{"compound": "orthorhombic In1 Sb2 Te4", "space_group": "Cmcm", "method": "r2SCAN+rVV10", "cell volume V [Å³]": 895.7, "number of atoms in the cell": 28}
{"compound": "m-LiMnO2", "method": "r2SCAN meta-GGA", "remark": "not the ground state", "cell volume V (Z = 2) [Å³]": 73.84}
{"compound": "tetragonal Cu1 La3", "space_group": "P4/mmm", "method": "DFT (PBEsol)", "cell volume V (Z = 1) [Å³]": 111.9}
{"compound": "orthorhombic C1 N1 V2", "space_group": "Amm2", "method": "DFT (PBEsol)", "cell volume V [Å³]": 223.5, "number of formula units Z": 6}
{"compound": "monoclinic Ca2 K1 Pb2 Rb3", "space_group": "Pm", "method": "PET-MAD-S 1.6 (machine-learned potential)", "cell volume V [Å³]": 418.1, "number of formula units Z": 1, "volume per atom [Å³]": 52.26}
{"compound": "Ca3LaFe4C4", "space_group": "I4mm", "method": "DFT (PBEsol)", "cell volume V (Z = 2) [Å³]": 380.4}
{"compound": "monoclinic Si3 Sn1", "space_group": "C2/m", "method": "r2SCAN meta-GGA", "cell volume V [Å³]": 372.4, "number of atoms in the cell": 16}
{"compound": "tetragonal Al1 Fe1 Li2 O4", "space_group": "I-4", "method": "r2SCAN+U", "cell volume V (Z = 2) [Å³]": 169.4}
{"compound": "monoclinic C4H12Br4Se2Te", "space_group": "P21/c", "method": "r2SCAN+rVV10", "cell volume V (46 atoms) [Å³]": 707.5}
{"compound": "orthorhombic Ag1 Ca1 La1 Sb2", "space_group": "Cmc21", "method": "r2SCAN meta-GGA", "cell volume V [Å³]": 615.6, "number of formula units Z": 4}
{"compound": "orthorhombic Cu1 Sc1", "space_group": "Cmcm", "method": "AM05", "cell volume V (Z = 4) [Å³]": 135.1}
{"compound": "hawleyite (CdS)", "method": "DFT (PBEsol)", "cell volume V [Å³]": 197.6, "number of atoms in the cell": 8, "volume per atom [Å³]": 24.70}
{"compound": "tetragonal Ba1 C2 Ni1", "space_group": "I-4m2", "method": "r2SCAN+rVV10", "cell volume V [Å³]": 164.6, "number of atoms in the cell": 8, "volume per atom [Å³]": 20.57}
{"compound": "WMoS2Te2", "space_group": "Cm", "method": "PET-OMat-S+D3(BJ) (machine-learned potential)", "cell volume V [Å³]": 256.8, "number of formula units Z": 2}
{"compound": "K2BeO2", "space_group": "I4/mmm", "method": "MACE-MPA-0 (machine-learned potential)", "cell volume V (10 atoms) [Å³]": 186.5}
{"compound": "tetragonal Au2 Fe1 Sb1", "space_group": "I4/mmm", "method": "HSE12s", "remark": "not the ground state; doubtful", "cell volume V (8 atoms) [Å³]": 151.7}
{"compound": "orthorhombic Ag1 B1 S1 Se1", "space_group": "I212121", "method": "r2SCAN+D4", "cell volume V (Z = 4) [Å³]": 276.9}
{"compound": "fluorite NpO2", "method": "HSE06 hybrid DFT", "cell volume V (Z = 4) [Å³]": 158.6}
{"compound": "NbWC", "space_group": "P4/nmm", "method": "r2SCAN meta-GGA", "cell volume V (Z = 2) [Å³]": 78.76}
{"compound": "tetragonal O5 Sb1 Ta1", "space_group": "I4mm", "method": "PET-OMAD-S (machine-learned potential)", "cell volume V (14 atoms) [Å³]": 258.8}
{"compound": "tetragonal Co1 Sc1 Zn1 Zr1", "space_group": "P4mm", "method": "r2SCAN meta-GGA", "cell volume V (4 atoms) [Å³]": 69.37}
{"compound": "cubic Ba1 Cs2 O6 Xe1", "space_group": "Fm-3m", "method": "r2SCAN meta-GGA", "cell volume V (40 atoms) [Å³]": 732.8}
{"compound": "cubic Co3 Fe1", "space_group": "Pm-3m", "method": "PW91", "cell volume V [Å³]": 44.69, "number of formula units Z": 1}
{"compound": "cementite-type Ni3C", "method": "SevenNet-l3i5 (machine-learned potential)", "cell volume V [Å³]": 148.2, "number of formula units Z": 4}